compound & symmetry & theory & cell volume (Z = 2) [Å³] & volume per atom [Å³] \\
\hline
Ca$_{3}$Pd$_{2}$ intermetallic & P4/mbm & MACE-MPA-0 (machine-learned potential) & 258.1 & 25.81 \\